Calculated properties

Cu$_{4}$AgAl in Pm by EAM (force field) → unit-cell volume 82.91 Å³, number of formula units Z 1
IrCuMgGa in I$\bar{4}$m2 by PET-MAD-S 1.6 (machine-learned potential) → unit-cell volume 111.8 Å³, number of formula units Z 2, volume per atom 13.98 Å³
PtAu$_{3}$Al$_{8}$ in Pm$\bar{3}$m by DFT (PBEsol) → unit-cell volume 214.1 Å³, number of atoms in the cell 12
Ba$_{5}$Au$_{2}$Sn in I4/mcm by r2SCAN meta-GGA → unit-cell volume 1266 Å³, number of atoms in the cell 32
W$_{2}$S$_{2}$SeTe in Cm by PET-OMat-S+D3(BJ) (machine-learned potential) → unit-cell volume 479.0 Å³, number of formula units Z 4
Mg2Cd2Zn2Se5S in C2 by r2SCAN meta-GGA → unit-cell volume 605.8 Å³, number of formula units Z 2
Ag$_{2}$ZnCoS$_{3}$ in Cc by r²SCAN+rVV10 → unit-cell volume (28 atoms) 539.3 Å³
CsAlSb4Si2Se12 in P-42c by r²SCAN+rVV10 → unit-cell volume 1174 Å³, number of atoms in the cell 40
Hf$_{2}$Ru$_{3}$Si in P6$_{3}$/mmc by DFT (PBE) → unit-cell volume 191.8 Å³, number of formula units Z 2
BeCo in Pm-3m by PET-OMat-S (machine-learned potential) → unit-cell volume (2 atoms) 17.40 Å³, volume per atom 8.701 Å³
CaIBr in P2$_{1}$/m by r²SCAN+rVV10 → unit-cell volume (6 atoms) 222.8 Å³, volume per atom 37.13 Å³
Na2AgTaO4 in P2/c by r2SCAN meta-GGA → unit-cell volume (16 atoms) 203.2 Å³
La2FeN3 in Immm by r2SCAN meta-GGA → unit-cell volume (Z = 2) 179.2 Å³
Pd$_{5}$Ag$_{3}$ in Fmmm by EAM (force field) → unit-cell volume 493.7 Å³, number of formula units Z 4
HfTiC$_{2}$ in Pmmn by DFT (PBE) → unit-cell volume 91.78 Å³, number of formula units Z 2
Mo$_{3}$Zr$_{2}$N$_{5}$ in R$\bar{3}$m by MACE-MPA-0 (machine-learned potential) → unit-cell volume (hexagonal axes) 339.6 Å³, number of atoms in the cell 30, volume per atom 11.32 Å³
TiMo$_{2}$SiC$_{2}$ in P6$_{3}$/mmc by HSE06 hybrid DFT → unit-cell volume (12 atoms) 137.9 Å³, volume per atom 11.49 Å³
NaLi$_{2}$Cl$_{3}$ in Pnnm by r2SCAN meta-GGA → unit-cell volume 534.5 Å³, number of atoms in the cell 24
ZnIn$_{2}$Bi in P4/mmm by r²SCAN+rVV10 → unit-cell volume (Z = 1) 98.00 Å³
vacancy-ordered double perovskite Rb$_{2}$HfI$_{6}$ by r²SCAN+rVV10 → unit-cell volume 1508 Å³, number of formula units Z 4, volume per atom 41.89 Å³
ScIrGa in P-6m2 by HSEsol+SOC → unit-cell volume 48.77 Å³, number of atoms in the cell 3
WMo2CrC4 in Pmm2 by DFT (PBEsol) → unit-cell volume (Z = 1) 77.92 Å³
SnGeSi2O8 in Immm by DFT-LDA → unit-cell volume 218.2 Å³, number of formula units Z 2, volume per atom 9.093 Å³
Y$_{5}$GaSiS$_{3}$ in Cm by r2SCAN meta-GGA → unit-cell volume (Z = 2) 459.0 Å³, volume per atom 22.95 Å³
KAl(OH)$_{4}$ in I4$_{1}$/a by r2SCAN meta-GGA → unit-cell volume 444.4 Å³, number of atoms in the cell 40
TiNiCu4Se4 in C2 by r²SCAN+rVV10 → unit-cell volume (Z = 2) 350.4 Å³, volume per atom 17.52 Å³
YFe$_{4}$Al in F$\bar{4}$3m by r2SCAN meta-GGA → unit-cell volume (24 atoms) 360.0 Å³
Ga4Se3 in Pnnm by r²SCAN+rVV10 → unit-cell volume (28 atoms) 632.8 Å³
SnReS$_{4}$ in C2/m by rVV10 → unit-cell volume 257.3 Å³, number of formula units Z 2
NbIrCuPt in Pmmm by MACE-MPA-0 (machine-learned potential) → unit-cell volume (4 atoms) 59.25 Å³
CsCl-type InRh in Pm$\bar{3}$m by r2SCAN meta-GGA → unit-cell volume 33.10 Å³, number of atoms in the cell 2
InB$_{4}$N$_{5}$ in I$\bar{4}$m2 by DFT (PBEsol) → unit-cell volume 146.6 Å³, number of formula units Z 2